When Pt2Rh2Ti3 [C2/m, No. 12] is calculated with DFT (r2SCAN), the mean interband ε2 from 800 to 2500 nm is 40. When Se9V2 [C2/c, No. 15] (at T = 300 K) is calculated with r2SCAN+rVV10, the frequency below which heat is carried in 100 nm grains (50%) is 36 cm-1 and the frequency below which heat is carried in 100 nm grains (90%) is 71 cm-1. When Al6MoO12 [R-3, No. 148] is calculated with PET-OMAD-S (machine-learned potential), the volume is 9 Å³ per atom. When C on P's site in Ba3In2P4 [C2/c] (site 8f at 0.16 0.09 0.57) is calculated with r2SCAN+rVV10 with HSE06 band edges, the zero phonon line (electron capture at charge 0) is 1.28 eV, the relaxation energy (electron capture at charge 0) is 0.33 eV, the mean phonon energy (electron capture at charge 0) is 22 meV, the lower bound on the Huang Rhys factor (electron capture at charge 0) is 15.0, the classical barrier to nonradiative capture (electron capture at charge 0) is 0.66 eV and the emission peak if radiative (electron capture at charge 0) is 0.94 eV. We ran r2SCAN+U on Ba2LaMoO6 [C2/m, No. 12] and found that its shear modulus is 42 GPa and its Young's modulus is 114 GPa. When a Nb-on-W substitution in Li4O5W [P-1, No. 2] is calculated with DD-RSH-CAM, the transition level above valence band (0/-1) is 2.36 eV and the transition level below conduction band (0/-1) is 4.28 eV. We ran DFT (r2SCAN) on AgScSn [P6_3mc, No. 186] and found that its absorption of a small sphere in water (400 to 700 nm) is 13 μm²/μm³ and its absorption of a small sphere in water (700 to 1350 nm) is 3.0 μm²/μm³. When Ga on a lattice site in diamond (C) is calculated with DD-RSH-CAM, the zero phonon line (electron capture at charge 0) is 4.31 eV and the mean phonon energy (electron capture at charge 0) is 139 meV. When Ti3Ta4 [P6/mmm] is calculated with DFT (r2SCAN), the largest atomic moment is 0.40 μB, the magnetisation is 0.20 T, the size of the spin polarisation at Fermi level is 26 % and the lead of parallel spins over the best other order is 6 meV per magnetic atom. We ran r2SCAN+U on AgScCr2O7 [C2] and found that its magnetisation is 0.16 T and its spin polarisation at Fermi level is 100 %. When Cr4MgS8 [F-43m, No. 216] is calculated with DFT (r2SCAN), the largest atomic moment is 2.61 μB, the magnetisation is 0.48 T, the size of the spin polarisation at Fermi level is 100 % and the lead of parallel spins over the best other order is 32 meV per magnetic atom. When Ru-99 Mossbauer data on Ga3NiRu2Zr3 [P-62m, No. 189] is calculated with DFT (r2SCAN), the isomer shift against Ru metal (Ru) is 0.02 mm/s, the quadrupole coupling (Ru) is 0.76 mm/s, the field gradient Vzz (Ru) is 9.85 ×10²¹ V/m² and the field gradient's asymmetry (Ru) is 0.00. We ran DFT (r2SCAN) on F6IrSr [P-1, No. 2] and found that its elastic constant (C24) is 6.6 GPa, its elastic constant (C25) is 1.5 GPa, its elastic constant (C26) is 3.8 GPa, its elastic constant (C34) is 8.1 GPa, its elastic constant (C35) is 2.8 GPa and its elastic constant (C36) is 4.6 GPa. We ran r2SCAN+rVV10 on Ba2Bi2O2Te3 [C2/m, No. 12] (at T = 300 K) and found that its median speed (heat carriers along the best direction) is 1.2 km/s and its median lifetime (heat carriers along the best direction) is 6.7 ps. When TaNb10 [C2/m] is calculated with DFT (r2SCAN), the elastic constant (C46) is 0.2 GPa. We ran DFT (r2SCAN) on CaIr2LaZn [Imm2, No. 44] and found that its resistivity times mean free path along worst axis is 27.9 ×10⁻¹⁶ Ω m². When RhZnIn [P-62m] is calculated with DFT (r2SCAN), the formation energy is -0.3 eV per atom. When Br7In2RbSn2 [Imm2, No. 44] is calculated with hybrid DFT (HSE06), the calculated least direct gap is 1.93 eV, the calculated band gap with spin-orbit coupling is 1.75 eV and the calculated least direct gap with spin-orbit coupling is 1.75 eV. We ran r2SCAN+rVV10 shifted to the HSE06 gap on BaSrSiSe4 [P21/m] and found that its refractive index at long wavelengths is 2.30, its electronic permittivity is 5.29, its refractive index at 589 nm is 2.41, its birefringence at long wavelengths is 0.044, its birefringence at 589 nm is 0.050 and its Abbe number is 16. We ran TM on Co3Pd5 [P4/mmm, No. 123] (+1.5% isotropic strain within the (001) plane) and found that its density of states within about 0.2 eV of the Fermi level is 0.912 states/eV per atom, its spin polarisation near the Fermi level is -68.62 % and its largest spin moment on one atom is 2.051 μB. When AgCuS [Pnma, No. 62] is calculated with DFT (r2SCAN), the formation energy is -0.2 eV per atom. We ran TM on KLiSe4TaTl [I222, No. 23] and found that its volume is 27 Å³ per atom. When Mn3Cl7F [Cm] is calculated with r2SCAN+U+rVV10, the plasma frequency is 0.21 eV, the rms Fermi velocity is 0.98 ×10⁵ m/s, the lowest plasma frequency is 0.13 eV, the highest plasma frequency is 0.27 eV, the resistivity times mean free path along best axis is 877 ×10⁻¹⁶ Ω m² and the spin polarisation of current is 100 %. When ordered SrMo0.5W0.5O3 [P-1, No. 2] is calculated with MACE-MPA-0 (machine-learned potential), the lowest optical phonon at the zone centre (negative if imaginary) is 74.84 cm⁻¹.